DFT results

compound; symmetry; case; functional; magnetization M [μB/atom]
Br6 Ca1 Pb2; Immm; -; r2SCAN; 0.00
Ga2 Zn1; P4/mmm; -; PBE; 0.00
olivine-type NaLuSiO4; -; -; r2SCAN; 0.00
Cu4 Mn1 Sb2; R-3m; -; r²SCAN+rVV10; 0.61
Mn2Fe2CoNi; P4mm; 1 + 1 superlattice; r2SCAN; 2.40
Ba1 Cu1; P63/mmc; -; r2SCAN; 0.00
Na2AgP; Cmcm; -; r2SCAN; 0.00
Ag2 Br6 Te1; P-31m; -; r²SCAN+rVV10; 0.00
Tl3Ag2BiTe4; C2/m; -; r²SCAN+rVV10; 0.00
alpha-Ta2C; P-3m1; -; r2SCAN; 0.00
C1 Mg2; Fm-3m; -; r2SCAN; 0.00
Co12 Ni5 Y2; R3m; -; PBEsol; 1.04